First-principles data

formula, symmetry, theory, remark, result
beta-TaON, -, r2SCAN+D4, -, formation energy -2.24 eV atom⁻¹
HfV₂NbN₄, P6̄m2, GGA-PBEsol, doubtful, density 9.236 g cm⁻³